Within r2SCAN+rVV10 shifted to the HSE06 gap, cubic Fr$_{2}$InGaI$_{6}$ (#225) is found to have an absorption coefficient at 589 nm from direct transitions of 9.8 per μm and a η$_{max}$ of an ideal 0.5 μm thick solar cell (direct transitions only) of 5.8 %.
cubic Ba$_{2}$FeScO$_{6}$ (#225) was studied in r2SCAN+U shifted to the HSE06 gap, where its absorption coefficient at 589 nm from direct transitions equals 0.00 per μm and its η$_{max}$ of an ideal 0.5 μm thick solar cell (direct transitions only) equals 15.5 %.